DFT results

spin-polarised G0W0@r²SCAN run on FeSO4F [C2/c], start: r²SCAN finished: energy of the lowest unoccupied d state above the CBM (G0W0 from r2SCAN) = 0.00 eV
spin-polarised G0W0@r²SCAN run on CoCl [Fm-3m], start: r²SCAN finished: energy of the lowest unoccupied d state above the CBM (G0W0 from r2SCAN) = 1.27 eV